SrCuIn (P2_1/m) by r2SCAN => 450 nm reflectance 49 %, 550 nm reflectance 49 %, 633 nm reflectance 57 %, 650 nm reflectance 57 %
Ba5Ga2Al3Pb (P-6m2) by r2SCAN => 450 nm reflectance 47 %, 550 nm reflectance 51 %, 633 nm reflectance 52 %, 650 nm reflectance 53 %
Rh4Sn3Bi (Pm) by r2SCAN => 450 nm reflectance 46 %, 550 nm reflectance 52 %, 633 nm reflectance 56 %, 650 nm reflectance 57 %
La2CuGa (P4/mmm) by r2SCAN => 450 nm reflectance 60 %, 550 nm reflectance 62 %, 633 nm reflectance 59 %, 650 nm reflectance 59 %